Simulation summary

Zr4Mo4SiGe3 (Pm) / MACE-MPA-0 (machine-learned potential) / incompressibility: 176 GPa
BeHgCdS3 (Imm2) / MACE-MPA-0 (machine-learned potential) / incompressibility: 56 GPa
CrCo3 (Pm-3m, No. 221) / PBEsol / incompressibility: 294 GPa
Ti2Mo2Rh (I4/mmm) / PET-OMat-S (machine-learned potential) / incompressibility: 193 GPa